With r2SCAN+rVV10, we obtain for BaAgScTe₂Se (Cmcm) an elastic constant C44 of 26.2 GPa, an elastic constant C55 of 25.3 GPa and an elastic constant C66 of 31.6 GPa.